First-principles data

At the r²SCAN level, OsCu2Be3 (P-3m1) shows a net spin moment of 0.00 Bohr magnetons per atom.
According to r2SCAN+rVV10, Ba2TiSnS6 (P-3m1) has a mass per unit volume of 4.39 g/cm3, a signed distance to the hull of all other phases (positive above) of 73 meV atom⁻¹ and an atomization energy per atom of 4.73 eV/atom.